{"compound": "hexagonal LaPtIn(11-21) surface", "space_group": "P-62m, no. 189", "method": "DFT (PBE)", "PBE adsorption energy E_ads of H [eV]": -0.36}